Calculated properties

r²SCAN+rVV10 run on Tl₂IBr₃ (space group Ibam, orthorhombic) finished: calculated least direct gap = 1.99 eV, calculated band gap with spin-orbit coupling = 1.87 eV